Zr3MoN5 (zirconium molybdenum nitride) in P-4, #81
functional: r²SCAN
volume of the unit cell: 454.3 Å³
number of formula units Z: 4

intermetallic RuFe in R-3m, #166
functional: GGA-PBE
remark: not the ground state
volume of the unit cell (hexagonal axes, 6 atoms): 76.63 Å³
volume per atom: 12.77 Å³

lithium bismuthate in Pnna, #52
functional: HSE
volume of the unit cell (20 atoms): 242.0 Å³
volume per atom: 12.10 Å³

RuP3 (ruthenium phosphide) in P-1, #2
functional: r²SCAN
volume of the unit cell: 244.8 Å³
number of atoms in the cell: 16